When Ba2La4SO7 (R3m) is calculated with PET-OMAD-S+D3(BJ) (machine-learned potential) (remark: without LO-TO splitting), the ω$_{max}$(Γ) is 494 cm-1. We ran r2SCAN on PrAu2Al2 (P4/nmm) (remark: metallic, and in good metals electrons carry most of the heat) and found that its bulk/shear modulus ratio is 2.43, its longitudinal sound velocity is 4.16 km s⁻¹, its shear sound velocity is 2.15 km s⁻¹, its v$_m$ is 2.40 km s⁻¹, its θ$_D$ is 262 K and its κ$_{ph}$,min is 0.63 W/(m K). We ran r2SCAN+D3(BJ) on GaBN$_2$ (P$\bar{6}$m2, no. 187) (3 GPa) and found that its calculated minimum direct band gap is 2.107 eV. When a S$_{i}$ center in In$_2$Se$_2$S (I4$_1$md, no. 109) (in the growth regime where the defect forms most readily) is calculated with r2SCAN+rVV10 with HSE06 band edges, the energy of defect formation with the Fermi level at the gap centre is 0.51 eV. When PbHgSrBa (F$\bar{4}$3m, no. 216) is calculated with PET-OMAD-S (machine-learned potential), the frequency of the lowest Γ-point optical mode (negative values denote imaginary frequencies) is 34.79 cm-1. We ran r2SCAN on CdAgCsF$_6$ (Imma, no. 74) and found that its E above hull is 72 meV/atom, its cohesive energy per atom is 3.15 eV per atom and its density ρ is 4.89 g/cm3. When electrons in MgAl2O4 (Cmcm) is calculated with r2SCAN + SOC, the S (900 K, doping 1e+18 cm⁻³) is -514 μV K⁻¹, the S (900 K, doping 1e+19 cm⁻³) is -318 μV K⁻¹ and the S (900 K, doping 1e+20 cm⁻³) is -140 μV K⁻¹. When MgZnBr4 (C2/m) is calculated with r2SCAN+rVV10, the b-axis hole effective mass is 0.87 m₀, the hole effective mass at 6 degrees from the crystallographic c direction is 2.5 m₀ and the valence-band hole effective mass at an angle of 6° to the reciprocal axis a* is 4.0 m₀. When GdO$_2$H$_2$Cl (P2$_1$/m, no. 11) is calculated with r2SCAN, the upper limit of the phonon spectrum is 3761 cm-1, the maximum longitudinal phonon frequency at the Gamma point is 3761 cm-1, the average phonon frequency is 731 cm-1, the first-moment Debye temperature is 1402 K, the largest phonon DOS gap is 2890 cm-1 and the ZPE is 135.9 meV/atom. We ran r2SCAN with HSE06 band edges on a N$_{O}$ center in ScBa$_2$O$_3$F (I4mm, no. 107) (2a site at (0, 0, 0.48)) and found that its ZPL of the conduction-band-to-defect transition (initial charge state 0) is 2.71 eV, its lattice reorganization energy λ (e⁻ capture, initial q = 0) is 0.93 eV, its mean phonon energy ħω for electron capture at q = 0 is 44 meV, its lower limit of the Huang-Rhys parameter for electron capture at q = 0 is 21.0 and its emission maximum assuming radiative electron capture by a center of charge 0 is 1.77 eV. When Pu$_2$CeRb$_3$Se$_6$ (C2/m, no. 12) is calculated with r2SCAN+rVV10, the shortest Pu–Se bond length is 2.95 angstrom, the shortest Ce–Se bond length is 2.99 angstrom and the shortest Rb–Se bond length is 3.41 angstrom. When a Sb$_{Sn}$ center in SnMgP$_2$ (I$\bar{4}$2d, no. 122) (in the growth regime where the defect forms most readily) is calculated with r2SCAN with HSE06 band edges, the defect formation energy of the +1 charge state for E$_F$ at the valence band edge is -0.04 eV, the defect formation energy of the 0 charge state for E$_F$ at the valence band edge is 1.47 eV and the defect formation energy of the -1 charge state for E$_F$ at the valence band edge is 3.41 eV. When Pd$_5$LaSb$_2$ (Immm, no. 71) is calculated with r2SCAN, the perceptual lightness L* is 75, the CIE a* is 2, the b* value is 5 and the C* is 5. We ran r2SCAN+rVV10, from the Fermi surface on WC-type ZrTe and found that its average plasma frequency is 1.02 eV. We ran r2SCAN on CuRhBa (P$\bar{6}$m2, no. 187) and found that its modulus of rigidity is 24.2 GPa, its Young modulus is 64.3 GPa, its negative ratio of transverse to axial strain is 0.33, its density ρ is 7.03 g/cm3, its hydrostatic bulk modulus is 61.1 GPa and its universal anisotropy is 0.41. We ran r2SCAN+U+rVV10 on Ti$_2$Rb$_3$Cl$_9$ (Cmc2$_1$, no. 36) and found that its Weiss temperature θ$_W$ is 9.5 K. When BiSb3Nb4O16 (P1) is calculated with r2SCAN (remark: doubtful), the m$_e$* is 1.72 m₀. When SrCsH$_3$ (Pm$\bar{3}$m, no. 221) is calculated with r2SCAN, the E$_{form}$ is -0.48 eV per atom. When InSr$_2$SbSe$_5$ (Cmc2$_1$, no. 36) is calculated with r2SCAN+rVV10 and r2SCAN, the summed IR intensity ΣI_IR is 2684 km/mol and the ω$_{LO}$,max is 248 cm-1. We ran r2SCAN on Sn$_2$ZnAgBa$_2$ (P$\bar{6}$m2, no. 187) and found that its Drude plasma energy ħΩ_p is 2.88 eV, its root-mean-square Fermi velocity is 5.50 ×10⁵ m/s, its ρλ is 36.8 ×10⁻¹⁶ Ω m², its smallest intraband plasma frequency is 0.34 eV, its maximum plasma frequency is 3.52 eV and its electrical resistivity times electron mean free path (ρ·λ) for transport along the best axis is 24.8 ×10⁻¹⁶ Ω m². We ran r2SCAN on Zr$_2$Sb$_2$O$_7$ (C2/c, no. 15) and found that its density ρ is 6.04 g/cm3, its decomposition energy ΔE$_d$ (compound minus competing phases) is 103 meV/atom and its cohesive energy per atom is 5.88 eV per atom. When ZnNa$_6$S$_4$ (P6$_3$mc, no. 186) (T = 300 K) is calculated with r2SCAN, the median MFP of heat-carrying phonons is 18 nm, the median group speed of heat-conducting phonon modes is 2.4 km s⁻¹ and the τ$_{median}$ of heat-conducting phonons is 5.6 ps. When ZnAlN (Cmc21) is calculated with r2SCAN, the E$_{form}$ is -1.04 eV per atom. When AlKB$_{14}$ (Imma, no. 74) is calculated with r2SCAN, the effective electron mass in the c direction is 0.42 m₀, the electron effective mass m$_e$* along the b direction is 0.48 m₀ and the m$_e$*[100] is 0.73 m₀. When Sn$_2$Ca$_3$N$_2$ (I4/mmm, no. 139) is calculated with r2SCAN, the partial DOS of Ca 3d states at E$_F$ per eV and Ca atom is 0.20, the partial DOS of Sn 5s states at E$_F$ per eV and Sn atom is 0.033, the partial DOS of Sn 5p states at E$_F$ per eV and Sn atom is 0.35 and the partial DOS of N 2p states at E$_F$ per eV and N atom is 0.23. When the Cu$_7$Si(110) surface (Fm$\bar{3}$m, no. 225) (terminated by 4 Cu, with Cu$_3$Si beneath) is calculated with r2SCAN, the work function is 4.34 eV. When Nb2CoPt (P4/mmm) is calculated with TM, the near-Fermi-level density of states (DOS, window half-width ≈ 0.4 eV) is 0.804 states/eV per atom. We ran SOGGA on Na2SCl4IBr (I4) and found that its calculated minimum direct band gap is 1.804 eV. We ran Boltzmann equation in r2SCAN on Ni$_2$Gd$_7$Te$_2$ (Imm2, no. 44) and found that its off-diagonal fraction κ$_{OD}$/κ$_L$ at 300 K (BTE, r2SCAN) is 7.49 % and its mean fractional phonon linewidth at T = 300 K from r²SCAN Boltzmann transport calculations is 1.57 %. We ran r2SCAN on Fe4Pd5Pt4 (I4/m) and found that its elastic stiffness C16 is -16.0 GPa. When MnTa$_2$Mg (C2/m, no. 12) is calculated with r2SCAN, the E$_{form}$ is 0.32 eV per atom. We ran r2SCAN + SOC on Be$_{12}$V (I4/mmm, no. 139) and found that its m$_{orb}$(V) for M ∥ c is -0.007 μ_B and its V orbital moment for magnetization along the a axis is -0.009 μ_B.